DFT results

Q: What does r2SCAN+U give for V3GaZn2O8 [#148]?
A: The maximum sphere-projected spin moment is 1.53 Bohr magnetons.

Task: estimate the r2SCAN+U result for CuRuTeO6 [C2/c].
Answer: maximum sphere-projected spin moment 1.03 Bohr magnetons and relative energy of the lowest-lying non-altermagnetic spin structure (lowest altermagnet taken as zero) -0.5 meV per magnetic atom

Q: What does DFT-r2SCAN give for CrInMnS4 [#74]?
A: The maximum sphere-projected spin moment is 4.17 Bohr magnetons and the relative energy of the lowest-lying non-altermagnetic spin structure (lowest altermagnet taken as zero) is -15 meV per magnetic atom.

Task: estimate the r2SCAN+U+rVV10 result for Rb2PbMnI6 [R-3].
Answer: maximum sphere-projected spin moment 4.61 Bohr magnetons

Task: estimate the r2SCAN+rVV10 result for TaRb2Br5Cl [#107].
Answer: maximum sphere-projected spin moment 0.53 Bohr magnetons

Task: estimate the r2SCAN+U result for MnAs2O6 [#162].
Answer: maximum sphere-projected spin moment 4.34 Bohr magnetons

Q: What does r2SCAN+U give for WNb3Ba2O12 [#166]?
A: The maximum sphere-projected spin moment is 0.45 Bohr magnetons.

Q: What does DFT-r2SCAN give for In2Ti8Sb [#12]?
A: The maximum sphere-projected spin moment is 0.88 Bohr magnetons.